Compound	Symmetry	Method	Result
La2Co3O2Se4	#115	r²SCAN	unit cell volume (Z = 1) 227.9 Å³
intermetallic TiRuAl2	#216	GGA-PBEsol	volume of the unit cell (16 atoms) 226.4 Å³
B1-MoN	-	GGA-PBEsol	unit cell volume (Z = 4) 79.21 Å³; volume per atom 9.901 Å³
Bi	#15	r2SCAN+rVV10	unit cell volume (32 atoms) 1060 Å³
Li3Ba2NbN4 (lithium barium niobium nitride)	#15	PET-MAD-S 1.6 (machine-learned potential)	cell volume V 608.4 Å³; number of formula units Z 4
ScMn6Sn4Ge2 (scandium manganese tin germanide)	#191	r²SCAN	unit cell volume 225.2 Å³; number of formula units Z 1
CuAlSi (copper aluminum silicide)	#216	LDA	conventional cell volume 172.4 Å³; number of formula units Z 4
B1 YP	-	PET-OMAD-S (machine-learned potential)	unit cell volume (8 atoms) 175.9 Å³